crystal; symmetry; method; spin-orbit splitting energy Δ_0 of the valence band [eV]; valence-band spin-splitting energy [meV]; valence-band spin-splitting constant [eV Å]; conduction band spin-splitting energy [meV]; spin-splitting coefficient α for conduction electrons [eV Å]
LiIn2AsSe2; No. 119; r2SCAN + spin-orbit coupling; 0.34; 0.00; 0.15; 0.00; 0.07
CuIn3P2S2; P-4m2; r2SCAN + spin-orbit coupling; 0.059; 31; 0.38; 0.00; 0.12